DFT results

Task: estimate the DFT (r2SCAN) result for beta-FeB [Pnma, #62].
Answer: rms displacement of Fe along the a axis at 298 K 0.057 Å, root-mean-square displacement of iron atoms along b at 298 K 0.057 Å, rms vibrational amplitude of iron in the c direction at 298 K 0.053 Å, rms displacement of B along the a axis at 298 K 0.066 Å, root-mean-square displacement of boron atoms along b at 298 K 0.059 Å and rms vibrational amplitude of boron in the c direction at 298 K 0.066 Å

Task: estimate the r2SCAN+rVV10 result for IrAsS4 [C2/m, #12].
Answer: rms displacement of Ir along the a axis at 298 K 0.079 Å, root-mean-square displacement of iridium atoms along b at 298 K 0.052 Å, rms vibrational amplitude of iridium in the c direction at 298 K 0.055 Å, rms displacement of As along the a axis at 298 K 0.088 Å, root-mean-square displacement of arsenic atoms along b at 298 K 0.069 Å and rms vibrational amplitude of arsenic in the c direction at 298 K 0.066 Å

Q: What does DFT (r2SCAN) give for orthorhombic Ca2Si [Pnma, #62]?
A: The rms displacement of Ca along the a axis at 298 K is 0.120 Å, the root-mean-square displacement of calcium atoms along b at 298 K is 0.117 Å, the rms vibrational amplitude of calcium in the c direction at 298 K is 0.113 Å, the rms displacement of Si along the a axis at 298 K is 0.114 Å, the root-mean-square displacement of silicon atoms along b at 298 K is 0.102 Å and the rms vibrational amplitude of silicon in the c direction at 298 K is 0.104 Å.

Q: What does DFT (r2SCAN) give for ScAlIrO6 [P-31c, #163]?
A: The rms vibrational amplitude of scandium in the c direction at 298 K is 0.063 Å, the rms displacement of Sc perpendicular to c at 298 K is 0.070 Å, the rms vibrational amplitude of aluminum in the c direction at 298 K is 0.071 Å, the rms displacement of Al perpendicular to c at 298 K is 0.059 Å, the rms vibrational amplitude of iridium in the c direction at 298 K is 0.057 Å and the rms displacement of Ir perpendicular to c at 298 K is 0.047 Å.

Task: estimate the r2SCAN+rVV10 result for matlockite-type BaBrF [P4/nmm].
Answer: rms vibrational amplitude of barium in the c direction at 298 K 0.109 Å, rms displacement of Ba perpendicular to c at 298 K 0.095 Å, rms vibrational amplitude of bromine in the c direction at 298 K 0.120 Å, rms displacement of Br perpendicular to c at 298 K 0.117 Å, rms vibrational amplitude of fluorine in the c direction at 298 K 0.117 Å and rms displacement of F perpendicular to c at 298 K 0.113 Å

Task: estimate the DFT (r2SCAN) result for La6BiO12 [R-3].
Answer: rms vibrational amplitude of lanthanum in the c direction at 298 K 0.074 Å, rms displacement of La perpendicular to c at 298 K 0.079 Å, rms vibrational amplitude of bismuth in the c direction at 298 K 0.063 Å, rms displacement of Bi perpendicular to c at 298 K 0.064 Å, rms vibrational amplitude of oxygen in the c direction at 298 K 0.093 Å and rms displacement of O perpendicular to c at 298 K 0.094 Å

Task: estimate the DFT (r2SCAN) result for BaSr2(PO4)2 [R-3m, #166].
Answer: rms vibrational amplitude of oxygen in the c direction at 298 K 0.087 Å and rms displacement of O perpendicular to c at 298 K 0.105 Å

Q: What does DFT (r2SCAN) give for Sr2CuTeO6 [I4/m]?
A: The rms vibrational amplitude of oxygen in the c direction at 298 K is 0.111 Å and the rms displacement of O perpendicular to c at 298 K is 0.089 Å.